Calculated properties

Crystal; Symmetry; Method; net magnetic moment μ [μB/atom]
Ca2CoSn2; C2/m; r2SCAN meta-GGA; 0.0
Fe2VTe3; P21/m; r2SCAN+rVV10; 0.0